crystal  space group  method  result
tetragonal Cu1 Ga4 Li3 S8  #81  r2SCAN  volume of the unit cell (16 atoms) 311.8 Å³
WZ AlAs  -  PBE+D3(BJ)  volume of the unit cell 91.34 Å³; number of formula units Z 2
Sb2P3Te9  P21/c  r2SCAN+rVV10  volume of the unit cell (56 atoms) 1813 Å³
trigonal Hf1 La1 O6 Sb1  #149  r2SCAN+rVV10  volume of the unit cell (Z = 1) 128.6 Å³
rhombohedral K4 P2 Zn1  #166  r2SCAN  volume of the unit cell (hexagonal axes, Z = 3) 716.9 Å³; volume per atom 34.14 Å³
cubic Fr2 I6 K1 Tb1  #225  r2SCAN+rVV10  volume of the unit cell 1971 Å³; number of formula units Z 4; volume per atom 49.28 Å³
tetragonal Cd1 Hg1 Se4 Zn2  #111  PBE  volume of the unit cell 213.6 Å³; number of formula units Z 1; volume per atom 26.70 Å³
tetragonal Ni1 O2 Rb1  #122  r2SCAN+U  volume of the unit cell 256.6 Å³; number of atoms in the cell 16
Mo3Fe  Pm-3n  PET-OMat-S (machine-learned potential)  volume of the unit cell (8 atoms) 116.9 Å³
tetragonal Ba2 H2 S1  #139  PET-OMat-S+D3(BJ) (machine-learned potential)  volume of the unit cell (Z = 2) 224.5 Å³; volume per atom 22.45 Å³
Ta4AlC3 MAX phase  -  PBE  volume of the unit cell 205.8 Å³; number of atoms in the cell 16
Y2Sc4Sn3O2  I4/mmm  PBEsol  volume of the unit cell (Z = 2) 450.7 Å³
tetragonal Pd1 V2  #129  PBEsol  volume of the unit cell (Z = 2) 81.06 Å³
TiAl3-type Pd3In  -  PET-OMat-S (machine-learned potential)  volume of the unit cell (8 atoms) 131.6 Å³
cubic Cd1 O6 Pu1 Rb2  #225  r2SCAN  volume of the unit cell (Z = 4) 616.4 Å³; volume per atom 15.41 Å³
triclinic C6H5FN2  #2  r2SCAN+D3(BJ)  volume of the unit cell 280.5 Å³; number of formula units Z 2; volume per atom 10.02 Å³